DFT results

Task: estimate the r2SCAN+rVV10 result for LaN3O9 in P2_1/c.
Answer: electron mass (at 2° from c) 3.6 m_e, electron mass (along b) 4.0 m_e and electron mass (at 2° from the normal to the bc plane) 7.2 m_e

Task: estimate the r2SCAN+U+rVV10 result for MoK2OCl5 in I4mm.
Answer: electron mass (in the ab plane) 5.2 m_e and electron mass (along c) 3.0 m_e

Q: What does r2SCAN+rVV10 give for AcTeI in Pmmn?
A: The electron mass (along a) is 0.43 m_e, the electron mass (along c) is 0.58 m_e and the electron mass (along b) is 1.5 m_e.

Task: estimate the r2SCAN+U result for brownmillerite Cr2Ca2O5.
Answer: electron mass (along c) 1.0 m_e and electron mass (along a) 8.0 m_e

Q: What does r2SCAN meta-GGA give for PtMgTeO6 in P-31c?
A: The electron mass (in the ab plane) is 1.3 m_e and the electron mass (along c) is 1.8 m_e.

Q: What does r2SCAN+rVV10 give for AlRbP2S7 in C2?
A: The electron mass (at 11° from [101]) is 0.56 m_e, the electron mass (along b) is 3.4 m_e and the electron mass (at 21° from c) is 3.9 m_e.

Q: What does r2SCAN+rVV10 give for C14H12BrNO in P2_1?
A: The electron mass (at 4° from a) is 3.3 m_e, the electron mass (along b) is 8.4 m_e and the electron mass (at 4° from the normal to the ab plane) is 11 m_e.

Task: estimate the r2SCAN+U result for GaCo2AgF8 in C2/m.
Answer: electron mass (along b) 0.48 m_e, electron mass (at 3° from the normal to the ab plane) 0.50 m_e and electron mass (at 3° from a) 0.53 m_e

Task: estimate the r2SCAN meta-GGA result for Ti2Sc2O7 in C2/m.
Answer: electron mass (normal to the bc plane) 2.8 m_e, electron mass (along b) 5.3 m_e and electron mass (along c) 9.3 m_e

Q: What does r2SCAN meta-GGA give for AgB3O5 in Pna2_1?
A: The electron mass (along c) is 0.79 m_e, the electron mass (along b) is 1.0 m_e and the electron mass (along a) is 1.1 m_e.

Q: What does r2SCAN+rVV10 give for C5H6N2O2 in Ibam?
A: The electron mass (along c) is 3.8 m_e, the electron mass (along b) is 5.5 m_e and the electron mass (along a) is 31 m_e.

Task: estimate the r2SCAN meta-GGA result for V2ZnNa2O7 in P-42_1m.
Answer: electron mass (in the ab plane) 15 m_e and electron mass (along c) 20 m_e

Task: estimate the r2SCAN meta-GGA result for CuY2Ge4O12 in P-1.
Answer: electron mass (at 11° from [1−10]) 4.1 m_e, electron mass (at 6° from the normal to the ab plane) 11 m_e and electron mass (at 12° from [110]) 33 m_e

Task: estimate the r2SCAN meta-GGA result for TmNdS3 in P2_1/m.
Answer: electron mass (along b) 0.33 m_e, electron mass (at 15° from a) 0.54 m_e and electron mass (at 15° from the normal to the ab plane) 0.58 m_e

Q: What does r2SCAN+U give for Y2FePuO8 in Cmmm?
A: The electron mass (along c) is 15 m_e.

Q: What does r2SCAN+rVV10 give for C13H12ClN3O3 in Cc?
A: The electron mass (along b) is 4.1 m_e.

Task: estimate the r2SCAN meta-GGA result for SnScAgSeS2 in Cmcm.
Answer: electron mass (along b) 0.38 m_e, electron mass (along a) 0.52 m_e and electron mass (along c) 0.87 m_e

Task: estimate the r2SCAN+rVV10 result for C2H5LiS in P2_1/c.
Answer: electron mass (at 4° from [10−1]) 0.77 m_e, electron mass (at 7° from [101]) 1.0 m_e and electron mass (along b) 1.2 m_e

Task: estimate the r2SCAN meta-GGA result for Sc2BaSi3O10 in P2_1/m.
Answer: electron mass (at 3° from a) 10 m_e, electron mass (along b) 17 m_e and electron mass (at 3° from the normal to the ab plane) 48 m_e

Task: estimate the r2SCAN+rVV10 result for TeSe2 in C2.
Answer: electron mass (at 25° from [101]) 0.10 m_e, electron mass (at 5° from [10−1]) 0.21 m_e and electron mass (along b) 0.25 m_e

Q: What does r2SCAN+rVV10 give for Ac2GeI2 in R-3m?
A: The electron mass (in the ab plane) is 0.32 m_e.

Task: estimate the r2SCAN+rVV10 result for SmLa2Rb3Te6 in C2/m.
Answer: electron mass (along b) 0.51 m_e, electron mass (along a) 0.52 m_e and electron mass (normal to the ab plane) 0.70 m_e

Q: What does r2SCAN+U give for W2FeLiO8 in C2/c?
A: The electron mass (at 16° from a) is 23 m_e and the electron mass (along b) is 42 m_e.

Task: estimate the r2SCAN+rVV10 result for In2CdCl4 in Pbam.
Answer: electron mass (along c) 0.22 m_e, electron mass (along a) 1.1 m_e and electron mass (along b) 2.3 m_e